Formula, Symmetry, Case, Method, Remark, Result
Mg8Hg24Te32Br, R3m, no spin, r²SCAN+rVV10, -, density 6.83 g/cm³; cohesive energy 2.09 eV/atom; states at Fermi level 0.243 per eV per atom
a-Al0.6Si0.22Ti0.18O1.7, -, -, r²SCAN+rVV10, a learned potential made the glass, density 3.054 g/cm³; Young's modulus 107.273 GPa; mean coordination of the cations 4.541; mean bond length 1.796 Å; formation energy -3.146 eV/atom